Simulation summary

full-Heusler Ru2SiV by DFT-LDA (remark: in its own antiferromagnetic order) -> magnetic moment per formula unit 0.00 μB
Na2AgFeCl6 (P21/c) by r2SCAN+U+rVV10 -> magnetic moment per formula unit 0.00 μB
trigonal CdGe4SeTe4 (P3m1) by r2SCANh -> net magnetic moment per formula unit 0.00 μB
rhombohedral Co3Ga2Nb2 (R3m) by DFT (PBEsol) -> total spin moment 1.00 μB per formula unit
trigonal LiRh3Zr2 (P-3m1) by r2SCAN meta-GGA -> magnetic moment 0.00 μB per formula unit
orthorhombic B2MgMn2O6 (P21212) by r2SCAN meta-GGA -> net magnetic moment 0.00 μB per formula unit
orthorhombic N5ScTi3 (Pbam) by r2SCAN meta-GGA -> magnetic moment per formula unit 0.00 μB
Th5GeSb4 (I4/m) by r2SCAN+rVV10 -> net moment 0.00 μB per formula unit
orthorhombic AlMgP3Si (C222) by r2SCAN meta-GGA -> total magnetic moment 0.00 μB/formula unit
Ti2MoIr2CoAl2 (P-4m2) by PBEsol+SOC -> total magnetic moment 0.30 μB per formula unit
tetragonal CoGaIr2 (P4/mmm) by optB86b-vdW (remark: not the ground state) -> net moment per formula unit 1.36 μB
orthorhombic Pt8Si (Cmmm) by DFT (PBEsol) -> total magnetic moment 0.00 μB/formula unit
CsPbBr3 (P4/mbm) by HSEsol -> total spin moment 0.00 μB/formula unit
MnCo4Al2Ga (Pmmm) by r2SCAN+rVV10 (remark: doubtful; another spin order may be lower) -> net magnetic moment 4.83 μB per formula unit
hexagonal AlAs3Mn2 (P-6m2) by DFT (PBEsol) (remark: another spin order may be lower) -> magnetic moment 5.89 μB/formula unit
orthorhombic O7STi2 (Cccm) by HSE06 hybrid DFT -> magnetic moment 0.00 μB/formula unit
monoclinic Cl6Cs2KPu (P21/c) by r2SCAN+U -> total spin moment 5.0 μB per formula unit
orthorhombic Cu2InSr2 (Immm) by r2SCAN+rVV10 -> total magnetic moment per formula unit 0.00 μB
Li2Ni3Si (P63/mmc) by r2SCAN meta-GGA -> total magnetic moment 0.00 μB per formula unit
orthorhombic Br2IRbSn (Pnma) by r2SCAN+rVV10 -> magnetic moment 0.00 μB per formula unit
Sr2NbRuO6 (I4/m) by r2SCAN meta-GGA -> net magnetic moment per formula unit 1.00 μB
Eu2STe (P4/mmm) by r2SCAN+rVV10 (remark: another spin order may be lower) -> magnetic moment 13.97 μB per formula unit
PaCuC2 (P4/nmm) by r2SCAN meta-GGA -> magnetic moment 0.00 μB per formula unit
tetragonal BaCaS2 (P4/mmm) by r2SCAN meta-GGA -> total spin moment 0.00 μB per formula unit
Fr2SiCl6 (Fm-3m) by r2SCAN+rVV10 -> magnetic moment 0.00 μB/formula unit
tetragonal SiTb5Te4 (I4/m) by r2SCAN+rVV10 (remark: 4f moments left out) -> total magnetic moment 0.00 μB per formula unit
VAlB4 (Immm) by r2SCAN meta-GGA -> total spin moment per formula unit 0.00 μB
monoclinic Cs2Te5Zn2 (C2/m) by DFT (PBEsol) -> net magnetic moment per formula unit 0.00 μB
monoclinic H4O3P2 (C2) by r2SCAN+D4 -> magnetic moment 0.00 μB per formula unit
orthorhombic Cu5Ga3La2 (Ibam) by r2SCAN meta-GGA -> total magnetic moment 0.00 μB/formula unit
tetragonal Pd5Si4Ti (P4/mmm) by HSE06 hybrid DFT (remark: another spin order may be lower) -> total magnetic moment 1.27 μB per formula unit
CeCrS3 (Pnma) by MS0 -> total magnetic moment 3.96 μB/formula unit